Computed values

* intermetallic V₂WMo₂ in No. 12: r²SCAN energy above hull 3 meV/atom, cohesive energy 5.83 eV/atom, states at Fermi level 0.53 per eV per atom, unenhanced Sommerfeld coefficient 6.25 mJ/(mol K²), density 10.8 g/cm³, formation energy with spin-orbit coupling -0.114 eV/atom
* intermetallic ScNb₂Pd₉ in No. 139: r²SCAN energy above hull 32 meV/atom, cohesive energy 5.05 eV/atom, states at Fermi level 0.33 per eV per atom, unenhanced Sommerfeld coefficient 9.2 mJ/(mol K²), density 10.62 g/cm³
* TiMn5Co6 in Immm: r²SCAN energy above hull 32 meV/atom, cohesive energy 4.32 eV/atom, states at Fermi level 0.60 per eV per atom, unenhanced Sommerfeld coefficient 16.9 mJ/(mol K²), density 7.94 g/cm³
* intermetallic Nb₄VW₃ in No. 59: r²SCAN energy above hull 44 meV/atom, cohesive energy 6.80 eV/atom, states at Fermi level 0.88 per eV per atom, unenhanced Sommerfeld coefficient 16.64 mJ/(mol K²), density 12.22 g/cm³, formation energy with spin-orbit coupling -0.006 eV/atom
* tantalum niobium molybdenum sulfide (Ta₂NbMoS₈) in No. 25: r²SCAN+rVV10 energy above hull 9 meV/atom, cohesive energy 5.66 eV/atom, states at Fermi level 0.22 per eV per atom, unenhanced Sommerfeld coefficient 6.2 mJ/(mol K²), density 5.77 g/cm³, formation energy with spin-orbit coupling -1.148 eV/atom
* strontium rhodium silicide (SrRhSi) in No. 198: r²SCAN energy above hull 71 meV/atom, cohesive energy 4.74 eV/atom, states at Fermi level 0.80 per eV per atom, unenhanced Sommerfeld coefficient 5.67 mJ/(mol K²), density 5.36 g/cm³
* PdInSn in Fmmm: r²SCAN energy above hull 70 meV/atom, cohesive energy 3.62 eV/atom, states at Fermi level 0.38 per eV per atom, unenhanced Sommerfeld coefficient 2.64 mJ/(mol K²), density 9.15 g/cm³, formation energy with spin-orbit coupling -0.364 eV/atom
* SrNi3B in Imma: r²SCAN energy above hull 28 meV/atom, cohesive energy 4.60 eV/atom, states at Fermi level 0.39 per eV per atom, unenhanced Sommerfeld coefficient 4.55 mJ/(mol K²), density 6.22 g/cm³
* calcium palladium gold arsenide (Ca₂Pd₃AuAs₄) in No. 115: r²SCAN energy above hull 77 meV/atom, cohesive energy 3.85 eV/atom, states at Fermi level 0.27 per eV per atom, unenhanced Sommerfeld coefficient 6.5 mJ/(mol K²), density 7.60 g/cm³, formation energy with spin-orbit coupling -0.709 eV/atom
* LaNiRhGaSb in No. 129: r²SCAN energy above hull 86 meV/atom, cohesive energy 4.71 eV/atom, states at Fermi level 0.54 per eV per atom, unenhanced Sommerfeld coefficient 6.30 mJ/(mol K²), density 8.30 g/cm³, formation energy with spin-orbit coupling -0.822 eV/atom
* Ca2HfTaAs4 in P2/m: r²SCAN energy above hull 43 meV/atom, cohesive energy 4.86 eV/atom, states at Fermi level 0.30 per eV per atom, unenhanced Sommerfeld coefficient 5.68 mJ/(mol K²), density 7.02 g/cm³, formation energy with spin-orbit coupling -1.116 eV/atom
* intermetallic Rh₂IrGa₃ in No. 123: r²SCAN energy above hull 2 meV/atom, cohesive energy 5.05 eV/atom, states at Fermi level 0.30 per eV per atom, unenhanced Sommerfeld coefficient 4.20 mJ/(mol K²), density 12.31 g/cm³, formation energy with spin-orbit coupling -0.620 eV/atom
* magnesium tin phosphide (MgSnP) in No. 12: r²SCAN+rVV10 energy above hull 96 meV/atom, cohesive energy 3.32 eV/atom, states at Fermi level 0.002 per eV per atom, unenhanced Sommerfeld coefficient 0.015 mJ/(mol K²), density 3.69 g/cm³, formation energy with spin-orbit coupling -0.376 eV/atom
* strontium titanium niobium oxide (Sr₂TiNbO₆) in No. 12: r²SCAN+U energy above hull 0.0 meV/atom, states at Fermi level 0.23 per eV per atom, unenhanced Sommerfeld coefficient 5.4 mJ/(mol K²), density 5.46 g/cm³
* magnesium nickel nitride (Mg₂Ni₆N) in No. 225: r²SCAN energy above hull 113 meV/atom, cohesive energy 4.18 eV/atom, states at Fermi level 0.55 per eV per atom, unenhanced Sommerfeld coefficient 11.79 mJ/(mol K²), density 6.94 g/cm³
* intermetallic Sc₆Pd₅Au in No. 65: r²SCAN energy above hull 4 meV/atom, cohesive energy 4.90 eV/atom, states at Fermi level 0.63 per eV per atom, unenhanced Sommerfeld coefficient 17.8 mJ/(mol K²), density 7.62 g/cm³, formation energy with spin-orbit coupling -0.900 eV/atom
* intermetallic La₅Ga₄ in No. 12: r²SCAN energy above hull 28 meV/atom, cohesive energy 4.05 eV/atom, states at Fermi level 0.75 per eV per atom, unenhanced Sommerfeld coefficient 15.93 mJ/(mol K²), density 6.28 g/cm³
* niobium iron silicide (NbFeSi) in No. 63: r²SCAN energy above hull 56 meV/atom, cohesive energy 5.76 eV/atom, states at Fermi level 0.47 per eV per atom, unenhanced Sommerfeld coefficient 3.33 mJ/(mol K²), density 7.03 g/cm³
* lanthanum rhodium carbide (La₈Rh₂C) in No. 12: r²SCAN energy above hull 57 meV/atom, cohesive energy 4.89 eV/atom, states at Fermi level 0.90 per eV per atom, unenhanced Sommerfeld coefficient 23.3 mJ/(mol K²), density 6.47 g/cm³
* TiO in P-6m2: r²SCAN+U energy above hull 96 meV/atom, states at Fermi level 0.015 per eV per atom, unenhanced Sommerfeld coefficient 0.08 mJ/(mol K²), density 5.48 g/cm³ [measured: TiO (NaCl structure, Fm-3m): density 4.93 g/cm³ (about 16% of lattice sites vacant)]
* europium tantalum oxide (EuTa₂O₆) in No. 123: r²SCAN energy above hull 22 meV/atom, cohesive energy 7.17 eV/atom, states at Fermi level 0.26 per eV per atom, unenhanced Sommerfeld coefficient 5.49 mJ/(mol K²), density 8.23 g/cm³, formation energy with spin-orbit coupling -3.261 eV/atom
* MnIBr₄ in No. 15: r²SCAN+U+rVV10 energy above hull 80 meV/atom, states at Fermi level 0.38 per eV per atom, unenhanced Sommerfeld coefficient 5.34 mJ/(mol K²), density 4.22 g/cm³, formation energy with spin-orbit coupling -0.581 eV/atom
* BaPtAs2 in P2/m: r²SCAN+rVV10 energy above hull 22 meV/atom, cohesive energy 4.59 eV/atom, states at Fermi level 0.11 per eV per atom, unenhanced Sommerfeld coefficient 1.04 mJ/(mol K²), density 8.01 g/cm³, formation energy with spin-orbit coupling -0.956 eV/atom
* rubidium plutonium tin selenide (Rb₃Pu₃SnSe₈) in No. 166: r²SCAN+rVV10 energy above hull 33 meV/atom, cohesive energy 4.10 eV/atom, states at Fermi level 0.55 per eV per atom, unenhanced Sommerfeld coefficient 19.4 mJ/(mol K²), density 5.86 g/cm³, formation energy with spin-orbit coupling -1.513 eV/atom
* intermetallic Pt₇Ag₅ in No. 25: r²SCAN energy above hull 38 meV/atom, cohesive energy 4.54 eV/atom, states at Fermi level 0.71 per eV per atom, unenhanced Sommerfeld coefficient 20.0 mJ/(mol K²), density 16.53 g/cm³, formation energy with spin-orbit coupling -0.020 eV/atom
* TlAg₃Br₂Cl₆ in No. 12: r²SCAN+rVV10 energy above hull 19 meV/atom, cohesive energy 2.53 eV/atom, states at Fermi level 0.15 per eV per atom, unenhanced Sommerfeld coefficient 4.2 mJ/(mol K²), density 5.05 g/cm³, formation energy with spin-orbit coupling -0.634 eV/atom
* ZnGa3Al4 in Imm2: r²SCAN energy above hull 103 meV/atom, cohesive energy 2.94 eV/atom, states at Fermi level 0.33 per eV per atom, unenhanced Sommerfeld coefficient 6.16 mJ/(mol K²), density 4.65 g/cm³
* Sc4SnSbN2 in P-6m2: r²SCAN energy above hull 138 meV/atom, cohesive energy 5.34 eV/atom, states at Fermi level 0.52 per eV per atom, unenhanced Sommerfeld coefficient 9.84 mJ/(mol K²), density 5.51 g/cm³, formation energy with spin-orbit coupling -1.406 eV/atom
* Y₄SiAsS₂ in No. 10: r²SCAN energy above hull 18 meV/atom, cohesive energy 5.59 eV/atom, states at Fermi level 0.21 per eV per atom, unenhanced Sommerfeld coefficient 4.00 mJ/(mol K²), density 4.67 g/cm³
* Ca4Pd3Bi8 in P-4m2: r²SCAN+rVV10 energy above hull 58 meV/atom, cohesive energy 3.42 eV/atom, states at Fermi level 0.53 per eV per atom, unenhanced Sommerfeld coefficient 18.8 mJ/(mol K²), density 8.79 g/cm³, formation energy with spin-orbit coupling -0.575 eV/atom
* yttrium copper germanide (Y₈CuGe₅) in No. 82: r²SCAN energy above hull 61 meV/atom, cohesive energy 4.85 eV/atom, states at Fermi level 0.43 per eV per atom, unenhanced Sommerfeld coefficient 14.1 mJ/(mol K²), density 5.50 g/cm³
* Zr8Sb in I4/mmm: r²SCAN energy above hull 71 meV/atom, cohesive energy 5.53 eV/atom, states at Fermi level 0.96 per eV per atom, unenhanced Sommerfeld coefficient 20.43 mJ/(mol K²), density 6.88 g/cm³, formation energy with spin-orbit coupling -0.185 eV/atom